Compound; Space group; System; Method; Result
Pd2La2O7; Fd-3m; temperature: 300; DFT-HSE06; "lattice thermal conductivity in its best direction at 300 K by the Boltzmann equation in HSE06 9.12 W/(m K); mean lattice thermal conductivity with one isotope of each element at 300 K by the Boltzmann equation in HSE06 9.20 W/(m K); share of the heat-carrying phonons' scattering that is by four-phonon collisions at 300 K by the Boltzmann equation in HSE06 11.7 %; free path beyond which half of the heat is carried at 300 K by the Boltzmann equation in HSE06 76.4 nm; lattice thermal conductivity along a at 300 K by the Boltzmann equation in HSE06 9.12 W/(m K); lattice thermal conductivity along b at 300 K by the Boltzmann equation in HSE06 9.12 W/(m K)"
Ga2CaO4; Pnma; temperature: 300; DFT-HSE06; "lattice thermal conductivity in its best direction at 300 K by the Boltzmann equation in HSE06 8.20 W/(m K); mean lattice thermal conductivity with one isotope of each element at 300 K by the Boltzmann equation in HSE06 6.54 W/(m K); share of the heat-carrying phonons' scattering that is by four-phonon collisions at 300 K by the Boltzmann equation in HSE06 4.0 %; free path beyond which half of the heat is carried at 300 K by the Boltzmann equation in HSE06 51.3 nm; lattice thermal conductivity along a at 300 K by the Boltzmann equation in HSE06 8.20 W/(m K); lattice thermal conductivity along b at 300 K by the Boltzmann equation in HSE06 5.00 W/(m K)"
PaLuSr2O6; P21/c; -; DFT-HSE06; lattice thermal conductivity in its best direction at 300 K by the Boltzmann equation in HSE06 3.64 W/(m K)
Sr2HgGe; Fm-3m; temperature: 300; DFT-HSE06; "lattice thermal conductivity in its best direction at 300 K by the Boltzmann equation in HSE06 0.88 W/(m K); mean lattice thermal conductivity with one isotope of each element at 300 K by the Boltzmann equation in HSE06 0.89 W/(m K); share of the heat-carrying phonons' scattering that is by four-phonon collisions at 300 K by the Boltzmann equation in HSE06 11.9 %; free path beyond which half of the heat is carried at 300 K by the Boltzmann equation in HSE06 3.4 nm; lattice thermal conductivity along a at 300 K by the Boltzmann equation in HSE06 0.88 W/(m K); lattice thermal conductivity along b at 300 K by the Boltzmann equation in HSE06 0.88 W/(m K)"